DFT results

* IrAl3 [P6_3/mmc, hexagonal]: DFT (r2SCAN) superconducting energy gap 0.31 meV, relative width of the superconducting gap distribution 120 %, λ_L 73 nm, coherence length ξ 230 nm, γ (with electron-phonon mass enhancement) 3.5 mJ/(K² mol of formula units), spin-summed density of states at the Fermi energy 0.23 per eV per atom
* Hf3Ni8Ga [R3m]: DFT (r2SCAN) plasma frequency ω_p 2.59 eV, root-mean-square Fermi velocity 2.28 ×10⁵ m/s, product of electrical resistivity ρ and carrier mean free path λ 18.2 ×10⁻¹⁶ Ω m², lowest Drude plasma frequency 2.53 eV, largest principal plasma frequency 2.72 eV, resistivity–mean free path product along the best axis 17.3 ×10⁻¹⁶ Ω m²
* TlPdBr3 [C2/c, monoclinic]: r²SCAN+rVV10 electron DOS mass m_de 1.1 m_e, effective density of states in the conduction band at 300 K 3e+19 per cm³, energy separation to the next conduction band 0.57 eV, hole eff. mass 1.1 m_e, density-of-states mass m_d* for holes 3.3 m_e, effective density of states in the valence band at 300 K 1.5e+20 per cm³
* hexagonal YGa2(10-11) on top of tetragonal InGaP2(100) [zincblende (110)]: r²SCAN+rVV10 minimum distance across the interface d_min 2.50 Å, dipole-induced potential shift at the interface -0.326 eV
* Cu5Si2 [Ibam]: DFT (r2SCAN) E_f -0.04 eV atom⁻¹
* YAg2GaS4 [P1], Ga vacancy, site 1a at 0.43 0.55 0.52, in the growth that favours it most: r²SCAN with HSE06 band edges (remark: further charges may be stable) E_f(q = +1, E_F = E_VBM) 0.83 eV, E_f(q = -1, E_F = E_VBM) 1.29 eV, E_f(q = -2, E_F = E_VBM) 2.09 eV, E_f(q = -3, E_F = E_VBM) 3.08 eV
* MoMnPt6 [P4/mmm, tetragonal]: DFT (r2SCAN) shear elastic modulus 104 GPa, E 274 GPa, Poisson coefficient 0.32, mass per unit volume 18.1 g/cm³, B 250 GPa, universal elastic anisotropy index 0.36
* barium tin oxide [R-3, rhombohedral]: DFT (r2SCAN) bulk elastic modulus 104 GPa [measured: BaSnO3 (Pm-3m): bulk modulus 145.87 GPa (ceramic, 298 K, 95% dense, derived from measured E and G)]
* Pt6Cd3Ag [Pm, monoclinic]: DFT-PBEsol mean atomic volume 16.0 Å³ per atom
* F-43m ZnTe(110) on P42/mnm CoF2(110): r²SCAN+rVV10 work of separation 0.36 J m-2, minimum distance across the interface d_min 2.13 Å, dipole-induced potential shift at the interface -0.36 eV
* V2MoO7 [Pa-3, cubic]: DFT (r2SCAN) bulk elastic modulus 82 GPa
* yttrium cyanamide [C2/m, monoclinic], Ca substituting for Y (CaY), in equilibrium with the competing phases the host would decompose into: r²SCAN with HSE06 band edges (remark: further charges may be stable) E_f(q = 0, E_F = E_VBM) 2.05 eV, E_f(q = -1, E_F = E_VBM) 2.96 eV
* Cs4MnSb2Br12 [R-3m, rhombohedral]: r²SCAN+U+rVV10 mean atomic volume 35.2 Å³ per atom
* BaAuZn2Ge [I4mm, tetragonal], Ag substituting for Au (AgAu), substituted fraction x = 1/5: PET-MAD-S 1.6 (machine-learned potential) ΔE_sub 0.84 eV
* AgOF [P-1, triclinic]: DFT (r2SCAN) convex hull distance ΔE_hull 48 meV per atom, cohesive energy per atom 2.93 eV atom⁻¹, mass per unit volume 5.28 g/cm³
* Ca4Pt4AlCd [Pmmn, orthorhombic], superlattice, 2/2 stacking: DFT (r2SCAN) mass per unit volume 8.192 g/cm³, average distance from each atom to its closest neighbor 2.784 Å, unit-cell parameter a 4.235 Å, cell length b 8.824 Å, unit-cell parameter c 11.72 Å, average distance between Al and its 4 nearest neighbours 2.550 Å